DFT results

When TiZrO₄ (titanium zirconium oxide) (P-42₁m) is calculated with PET-OMat-S (machine-learned potential), the unit cell volume is 142.4 Å³, the number of atoms in the cell is 12 and the volume per atom is 11.87 Å³. When intermetallic RuRhGa₂ (Fm-3m) is calculated with PBEsol, the cell volume V is 213.6 Å³, the number of formula units Z is 4 and the volume per atom is 13.35 Å³. We ran PET-OMat-S (machine-learned potential) on PbSi3C2Ge2 (Amm2) and found that its conventional cell volume (Z = 2) is 286.5 Å³. We ran r2SCAN on intermetallic TiAgCo₂ (P4/mmm) (remark: doubtful) and found that its unit cell volume is 52.60 Å³ and its number of atoms in the cell is 4. We ran PBE on intermetallic BaAu (I4₁/amd) and found that its unit cell volume is 550.7 Å³ and its number of atoms in the cell is 16. When arsenopyrite-type FeAsTe is calculated with HSE06, the cell volume (Z = 4) is 211.4 Å³. When antifluorite Na₂Se is calculated with r2SCAN, the unit cell volume is 310.0 Å³ and the number of formula units Z is 4. When intermetallic Lu₄Hf₄Ni₂Al₉ (P-6m2) is calculated with r2SCAN, the cell volume is 345.0 Å³ and the number of formula units Z is 1. We ran LDA on anti-NiAs-type NbN and found that its unit cell volume (4 atoms) is 42.08 Å³ and its volume per atom is 10.52 Å³. We ran PET-OMAD-S (machine-learned potential) on Hg2 S1 Te1 (R-3m) and found that its volume of the conventional unit cell (hexagonal axes) is 282.3 Å³ and its number of atoms in the cell is 12. We ran HSE06 on intermetallic BaAg₂Ga₂ (I4/mmm) and found that its unit cell volume is 239.3 Å³ and its number of atoms in the cell is 10. When ScZrN (scandium zirconium nitride) (P-6m2) is calculated with r2SCAN, the cell volume (Z = 2) is 95.52 Å³.